Calculated properties

With r2SCAN+U, we obtain for Rb3PbNi2F9 (No. 164) a hole mass (in the ab plane) of 1.8 m_e and a hole mass (along c) of 5.8 m_e.
With r2SCAN, we obtain for KBC3F5 (No. 14) a hole mass (along a) of 5.7 m_e.
With r2SCAN+U, we obtain for LiMnFeF6 (No. 150) a hole mass (in the ab plane) of 14 m_e and a hole mass (along c) of 6.7 m_e.
With r2SCAN, we obtain for RbFeNbS3 (No. 11) a hole mass (along b) of 0.40 m_e and a hole mass (along c) of 0.75 m_e.
With r2SCAN, we obtain for Na3RhH4 (Cmcm) a hole mass (along a) of 0.31 m_e, a hole mass (along c) of 23 m_e and a hole mass (along b) of 32 m_e.
Calculations on PrZnSbO (No. 129) with r2SCAN yield a hole mass (in the ab plane) of 0.25 m_e and a hole mass (along c) of 2.1 m_e.
Calculations on LiCrP2Se6 (No. 5) with r2SCAN+rVV10 yield a hole mass (along b) of 1.1 m_e, a hole mass (at 10° from the normal to the bc plane) of 1.3 m_e and a hole mass (at 10° from c) of 2.0 m_e.
With r2SCAN, we obtain for TlIn3S5 (C2/m) a hole mass (along c) of 1.0 m_e, a hole mass (along b) of 1.1 m_e and a hole mass (normal to the bc plane) of 5.6 m_e.